Calculated properties

formula; space group; experiment; functional; remark; ratio of bulk to shear moduli (K/G); vl [km/s]; transverse elastic wave velocity vt [km/s]; mean acoustic wave velocity [km/s]; Debye temperature [K]; glass limit of κ_lat [W/(m K)]
Se; C2/m; "Se (amorphous): longitudinal speed of sound 1.84 km/s (290 K), transverse speed of sound 0.96 km/s (290 K); Se (hexagonal, P3121): Debye temperature 150 K"; r2SCAN+rVV10; -; 1.86; 3.05; 1.70; 1.90; 192; 0.41
Mg₈PdZn₂; C2/m; -; DFT (r2SCAN); metallic, and in good metals electrons carry most of the heat; 1.70; 5.18; 2.97; 3.30; 366; 0.86
Sc3MnIr4; P4/mmm; -; DFT (r2SCAN); metallic, and in good metals electrons carry most of the heat; 2.15; 4.91; 2.63; 2.94; 347; 0.89
CaYRhPt; P4mm; -; DFT (r2SCAN); metallic, and in good metals electrons carry most of the heat; 2.58; 3.94; 1.99; 2.23; 243; 0.59
Mg2PdGa3; Pmm2; -; DFT (r2SCAN); metallic, and in good metals electrons carry most of the heat; 3.01; 4.13; 1.98; 2.23; 256; 0.67
As₂Cu₄Na; R3̄m; -; DFT (r2SCAN); metallic, and in good metals electrons carry most of the heat; 2.85; 3.82; 1.87; 2.10; 247; 0.66
YSc5Ag4; P4/mmm; -; DFT (r2SCAN); metallic, and in good metals electrons carry most of the heat; 2.25; 4.50; 2.38; 2.66; 284; 0.66
Cl₆Cu₄FMn; F4̄3m; -; r2SCAN+U; metallic, and in good metals electrons carry most of the heat; 5.14; 4.10; 1.61; 1.83; 193; 0.51
La₂P₄Si; P2₁/m; -; DFT (r2SCAN); metallic, and in good metals electrons carry most of the heat; 1.84; 4.88; 2.74; 3.05; 319; 0.71
AsLuPt; P6₃/mmc; -; DFT (r2SCAN); metallic, and in good metals electrons carry most of the heat; 2.90; 3.82; 1.86; 2.09; 232; 0.58
BiLa₂O₂; I4/mmm; -; DFT (r2SCAN); metallic, and in good metals electrons carry most of the heat; 2.04; 3.81; 2.07; 2.31; 240; 0.54
LaScPt2Ge2; P-3m1; -; DFT (r2SCAN); metallic, and in good metals electrons carry most of the heat; 2.19; 4.44; 2.37; 2.64; 290; 0.69
Au₂Cu₅Zn₄; C2/m; -; DFT (r2SCAN); metallic, and in good metals electrons carry most of the heat; 3.93; 4.13; 1.80; 2.03; 255; 0.76
B₄Fe₅Y₂; Fmmm; -; DFT (r2SCAN); metallic, and in good metals electrons carry most of the heat; 1.77; 6.67; 3.79; 4.21; 549; 1.5
Ni5GeB; P4/mmm; -; DFT (r2SCAN); metallic, and in good metals electrons carry most of the heat; 2.65; 6.26; 3.13; 3.52; 481; 1.5
CdCu₄Ho; F4̄3m; -; DFT (r2SCAN); metallic, and in good metals electrons carry most of the heat; 2.12; 4.42; 2.38; 2.65; 320; 0.84